Calculated properties

orthorhombic InS(100)/tetragonal Ga2AsP(100) [zincblende (110)] stack by r²SCAN+rVV10 => ideal work of separation 0.65 J/m2, smallest cross-interface atomic separation 2.30 angstrom, interface dipole potential step ΔV 0.25 eV
cubic ZrRu(110)/trigonal Sb2Te(0001) stack by r²SCAN+rVV10 => ideal work of separation 1.95 J/m2, smallest cross-interface atomic separation 2.58 angstrom, contact potential Vc -0.0470 eV
Pnma Nb2C(100) on I-42d AgAlTe2(101) by r²SCAN+rVV10 (remark: this method failed a lab check: work of separation) => ideal work of separation 2.30 J/m2
Fm-3m PbTe(111) on P63/mmc MoSe2(0001) by r²SCAN+rVV10 => ideal work of separation 0.30 J/m2, smallest cross-interface atomic separation 3.30 angstrom, interface dipole potential step ΔV -0.43 eV
Pm-3m HfIr3(110) on Fm-3m CoSi2(110) by r²SCAN+rVV10 => ideal work of separation 5.11 J/m2, smallest cross-interface atomic separation 2.35 angstrom, contact potential Vc -0.178 eV
hexagonal SrPd5(10-10)/SiC(110) (F-43m) stack by r²SCAN+rVV10 (remark: this method failed a lab check: work of separation) => ideal work of separation 3.12 J/m2
hexagonal Na3P(0001)/cubic BaSnO3(110) stack, lattice match 2 by r²SCAN+rVV10 => ideal work of separation 0.910 J/m2, smallest cross-interface atomic separation 2.22 angstrom, interface dipole potential step ΔV -1.75 eV
AgMg(110) on Ta2B(101) (CuAl2 structure) by r²SCAN+rVV10 => ideal work of separation 2.82 J/m2, min(W_sep, 2γ_metal) 2.18 J/m2, contact angle 0 °, separation between the metal and substrate slabs 2.07 angstrom
Pa-3 RuS2(100) on Pm-3m BaSnO3(100) by r²SCAN+rVV10 => ideal work of separation 1.08 J/m2, smallest cross-interface atomic separation 2.55 angstrom, interface dipole potential step ΔV -0.566 eV
B2 HoRh(100)/orthorhombic NiSi(001) stack by r²SCAN+rVV10 => ideal work of separation 4.14 J/m2, smallest cross-interface atomic separation 2.22 angstrom, contact potential Vc -0.444 eV
cubic Nb3Pt(111)/fcc Co(111) stack by r²SCAN+rVV10 => ideal work of separation 4.07 J/m2, smallest cross-interface atomic separation 2.40 angstrom, contact potential Vc -1.28 eV
perovskite YScO3(100)/orthorhombic InS(100) stack by r²SCAN+rVV10 => ideal work of separation 0.57 J/m2, smallest cross-interface atomic separation 2.22 angstrom, interface dipole potential step ΔV -1.27 eV
MoSi2-type TaNi2(110)/cubic MgSe(100) stack by r²SCAN+rVV10 (remark: this method failed a lab check: work of separation) => ideal work of separation 1.68 J/m2
hexagonal WC(10-10)/hexagonal Hf(10-11) stack by r²SCAN+rVV10 => ideal work of separation 5.43 J/m2, smallest cross-interface atomic separation 2.16 angstrom, contact potential Vc 1.50 eV
fcc Pd(100)/1:2 ordered perovskite Ba3MgNb2O9(01-11) stack by r²SCAN+rVV10 (remark: this method failed a lab check: work of separation) => ideal work of separation 1.83 J/m2
monoclinic ScNbO4(010)/monoclinic InTaO4(010) stack by r²SCAN+rVV10 => ideal work of separation 2.32 J/m2, smallest cross-interface atomic separation 2.19 angstrom, interface dipole potential step ΔV 0.117 eV
cubic LaP(100)/cubic RbCl(100) stack by r²SCAN+rVV10 => ideal work of separation 0.282 J/m2, smallest cross-interface atomic separation 3.18 angstrom, interface dipole potential step ΔV 0.791 eV
hexagonal TaS2(0001)/hexagonal CdS(10-10) stack by r²SCAN+rVV10 (remark: this method failed a lab check: work of separation) => ideal work of separation 0.303 J/m2
pyroxene-type BiGaO3(010)/rhombohedral AgScO2(0001) stack by r²SCAN+rVV10 => ideal work of separation 1.50 J/m2, smallest cross-interface atomic separation 2.15 angstrom, interface dipole potential step ΔV 0.35 eV
Im-3m Li(110) on Cmcm HfGe2(021), fit 3 by r²SCAN+rVV10 => ideal work of separation 1.81 J/m2, smallest cross-interface atomic separation 2.47 angstrom, contact potential Vc -1.43 eV
cubic CdF2(110)/orthorhombic CaTiO3(100) stack by r²SCAN+rVV10 => ideal work of separation 1.33 J/m2, smallest cross-interface atomic separation 2.03 angstrom, interface dipole potential step ΔV -1.10 eV
cubic InAs(110)/chalcopyrite AgAlTe2(110) stack by r²SCAN+rVV10 => work of separation W_sep 1.07 J/m2, min. cross-interface atomic distance 2.45 angstrom, interfacial dipole shift -0.14 eV
hexagonal Ti(10-11)/cubic LaMg(100) stack by r²SCAN+rVV10 => ideal work of separation 2.31 J/m2, smallest cross-interface atomic separation 2.77 angstrom, contact potential Vc 1.50 eV
cubic GaSb(111)A/rhombohedral Bi2GeTe4(0001) stack by r²SCAN+rVV10 => ideal work of separation 0.43 J/m2, smallest cross-interface atomic separation 2.92 angstrom